With r²SCAN with HSE06 band edges, we obtain for B on C's site in CaB2C2 (I4/mcm) (remark: further charges may be stable) a relaxation energy (hole capture at charge -1) of 0.12 eV and an emission width at 300 K (hole capture at charge -1) of 0.19 eV.

Calculations on PdAu$_2$In$_4$ (R-3m) with r2SCAN yield a bulk modulus of 82 GPa.

With HSE06, we obtain for Mn3Ta2S8 (Pbam) a theoretical gap of one spin of 1.44 eV.

With PBEsol+DMFT, we obtain for Hf$_3$Ru$_4$Al (R-3m) a largest lasting moment of a d shell in the paramagnet of 0.053 μB, a largest instantaneous moment of a d shell of 1.440 μB and a mass enhancement of the quasiparticles of 1.060.

With r²SCAN + SOC, we obtain for valence-band holes in K$_2$PtH$_4$ (P4$_2$/mnm) (remark: The holes are so heavy that they may hop rather than move in bands, which the calculation assumes) a Seebeck coefficient at 900 K (doping 1e+18 per cm³) of 858 μV/K, a Seebeck coefficient at 900 K (doping 1e+19 per cm³) of 660 μV/K, a Seebeck coefficient at 900 K (doping 1e+20 per cm³) of 461 μV/K and a Seebeck coefficient at 900 K (doping 1e+21 per cm³) of 259 μV/K.

Calculations on the (10-12) surface of AgZnScF6 (P-31c) (ending in 2 F over 2 F and ZnSc) with r2SCAN yield an outer atoms move out from slab middle (F) of -0.08 Å.

With r²SCAN0, we obtain for Mg$_3$CaO$_4$ (Pmmm) a theoretical band gap of 7.00 eV.

With r2SCAN, we obtain for AcPt$_3$Zn$_2$ (P6/mmm) an interband ε2 (3 eV) of 9.4 and an interband ε2 (5 eV) of 6.9.

With r²SCAN+U shifted to the HSE06 gap, we obtain for Sr8Mg3FeMo4O24 (C2/m) a refractive index at 589 nm (perpendicular to the bc plane) of 2.13, a refractive index at 589 nm (along b) of 2.14 and a refractive index at 589 nm (along c) of 2.38.

Calculations on Cs$_2$YbCuCl$_6$ (Fm-3m) with HSE06 yield a theoretical band gap of 1.24 eV.

Calculations on the In$_{0.0625}$Al$_{0.4375}$Ga$_{0.5}$N/Al$_x$Ga$_{1-x}$N (x = 0.5625) heterojunction on GaN(0001) with HSE06 + SOC yield an electron barrier from the first layer into the second of 0.354 eV, a theoretical first layer's gap of 3.827 eV and a theoretical second layer's gap of 4.217 eV.

With r2SCAN, we obtain for a Ca–Si defect pair (Ca$_{\mathrm{Hf}}$–Si$_{\mathrm{Hf}}$) in monoclinic HfO$_2$ (P2$_1$/c) (remark: some electrons of Ca_Hf–Si_Hf(-3) may be the host's own) a binding energy (positive if they attract) (Ca_Hf(-2) + Si_Hf(-1) → Ca_Hf–Si_Hf(-3)) of 0.20 eV.

Calculations on BaBi$_2$Ta$_2$O$_9$ (Cmc2$_1$) with r2SCAN yield a field gradient Vzz (Ba) of 1.33 ×10²¹ V/m², a field gradient's asymmetry (Ba) of 0.74, a quadrupole coupling size (Ba) of 7.61 MHz, a highest NQR line (Ba) of 4.14 MHz, a field gradient Vzz (Bi) of -53.9 ×10²¹ V/m² and a field gradient's asymmetry (Bi) of 0.34.

Calculations on a Sb-on-Sn substitution in La$_8$CuSn$_2$ (P-1) (1 out of 6) with r²SCAN+SOC yield a density of states within about 0.4 eV of the Fermi level of 1.066 states/eV per atom.

Calculations on In2AlCrO6 (R3) (at 300 K) with r²SCAN+U yield a cubic forces at classical thermal displacements percent of harmonic of 14, a four phonon percent of heat carrying phonons scattering of 3 and a tunnelling percent of conductivity of 2.

Calculations on Pt3Pd (I4/mmm) (-1.5% biaxial strain in the (001) plane) with r2SCAN yield a lowest optical phonon at the zone centre (negative if imaginary) of 98.87 cm⁻¹.